First-principles data

Q: What does the RPA on the bulk modulus (on r2SCAN's orbitals) give for CuAlTeS in Cc?
A: The bulk modulus K calculated within the RPA is 66.3 GPa.

Q: What does the RPA on the bulk modulus (on r2SCAN's orbitals) give for monoclinic vanadium diphosphide in No. 12?
A: The bulk modulus K calculated within the RPA is 154 GPa.